DFT results

[PBEsol + spin-orbit coupling] tetragonal Au4Mg2Ca in I4/mmm, No. 139: resistivity at 300 K (a) = 10 μΩ cm, resistivity at 300 K (c) = 15 μΩ cm
[DFT (r2SCAN)] trigonal Nb10Si6C in P-31m, No. 162: resistivity at 300 K (a) = 47 μΩ cm, resistivity at 300 K (c) = 46 μΩ cm
[DFT (r2SCAN)] tetragonal CdHo2Ge2 in P4/mbm, No. 127: resistivity at 300 K (a) = 43 μΩ cm, resistivity at 300 K (c) = 33 μΩ cm
[DFT (r2SCAN)] tetragonal Al3Ga4ZnBa2 in P-4m2, No. 115: resistivity at 300 K (a) = 24 μΩ cm, resistivity at 300 K (c) = 56 μΩ cm
[DFT (r2SCAN)] Sc3GeS2 in Immm: resistivity at 300 K (a) = 20 μΩ cm, resistivity at 300 K (b) = 17 μΩ cm, resistivity at 300 K (c) = 19 μΩ cm